compound, space group, theory, result, experiment
ordered Sn₀.₅Ge₀.₅Te, P4/mmm, r2SCAN, theoretical density 6.28 g/cm3; energy above the convex hull of competing phases 68 meV atom⁻¹; energy of cohesion 3.02 eV atom⁻¹; total density of states (TDOS) at EF 0.02 per eV per atom, -
SbSI, P3m1, r2SCAN+D4, theoretical density 4.97 g/cm3, SbSI (phase not stated): density = 5250 kg/m³ (273 K)
Al₃Be₂₈C₁₄N₃, Imm2, r2SCAN, theoretical density 2.60 g/cm3; energy above the convex hull of competing phases 32 meV atom⁻¹; energy of cohesion 5.38 eV atom⁻¹, -
SnZr₂O₆, C2/m, r2SCAN+rVV10, theoretical density 5.89 g/cm3; energy above the convex hull of competing phases 150 meV atom⁻¹; energy of cohesion 6.65 eV atom⁻¹, -
VCuF₆, P1̄, r2SCAN+U, theoretical density 3.85 g/cm3; energy above the convex hull of competing phases 15 meV atom⁻¹, -
AuLi₂Sb, F4̄3m, r2SCAN, theoretical density 7.85 g/cm3; energy of cohesion 2.86 eV atom⁻¹; total density of states (TDOS) at EF 0.05 per eV per atom, -
MnLiAsO₄, Pc, r2SCAN+U, theoretical density 3.63 g/cm3, -
VTi₂B₄C, R3̄m, r2SCAN, theoretical density 4.85 g/cm3; energy above the convex hull of competing phases 53 meV atom⁻¹; energy of cohesion 6.74 eV atom⁻¹; total density of states (TDOS) at EF 0.29 per eV per atom, -
CrVO4-type VPO4, Cmcm, r2SCAN, theoretical density 3.77 g/cm3; energy above the convex hull of competing phases -54 meV atom⁻¹; energy of cohesion 5.79 eV atom⁻¹, -
KPt3CuAg, P6/mmm, r2SCAN, theoretical density 11.99 g/cm3; energy of cohesion 4.24 eV atom⁻¹; total density of states (TDOS) at EF 0.76 per eV per atom, -
BeCuTl₂F₆, P2₁/m, r2SCAN, theoretical density 5.91 g/cm3; energy of cohesion 4.07 eV atom⁻¹, -
Nb₃N₄, Pm3̄m, r2SCAN, theoretical density 7.05 g/cm3; energy above the convex hull of competing phases 138 meV atom⁻¹; energy of cohesion 6.57 eV atom⁻¹; total density of states (TDOS) at EF 0.25 per eV per atom, -
Ir₈Ca₃B₆, Fmmm, r2SCAN, theoretical density 12.37 g/cm3; energy of cohesion 6.61 eV atom⁻¹; total density of states (TDOS) at EF 0.19 per eV per atom, -
Sn₃Pt₆Mg₅Y, P31m, PBE, theoretical density 9.59 g/cm3; energy above the convex hull of competing phases -2 meV atom⁻¹; energy of cohesion 4.39 eV atom⁻¹; total density of states (TDOS) at EF 0.45 per eV per atom, -
Os₂NbB₆, Cmcm, r2SCAN, theoretical density 10.62 g/cm3; energy of cohesion 7.01 eV atom⁻¹; total density of states (TDOS) at EF 0.22 per eV per atom, -
PdPtAu, Pmma, r2SCAN, theoretical density 17.38 g/cm3; energy of cohesion 4.45 eV atom⁻¹; total density of states (TDOS) at EF 0.94 per eV per atom, -